First-principles data

Task: estimate the r2SCAN+rVV10 result for trigonal La2O3(0001) grown on grossite CaAl4O7(100).
Answer: work of separation 1.44 J/m^2, shortest film–substrate distance 1.78 Å and interface dipole potential step ΔV 0.16 eV